Simulation summary

crystal	space group	method	result
orthorhombic barium tin oxide BaSnO<sub>2</sub>	No. 57	r2SCANh	cell volume (16 atoms) 319.0 Å³
tetragonal nickel palladium zinc arsenide NiPdZn<sub>2</sub>As<sub>2</sub>	No. 115	MACE-MPA-0 (machine-learned potential)	conventional cell volume (Z = 1) 99.87 Å³; volume per atom 16.64 Å³
WCoBa$_2$O$_6$	Fm-3m, #225	r2SCAN meta-GGA	cell volume (Z = 4) 532.0 Å³
orthorhombic intermetallic BaAg<sub>2</sub>	No. 74	r2SCAN meta-GGA	volume of the conventional unit cell (Z = 4) 341.4 Å³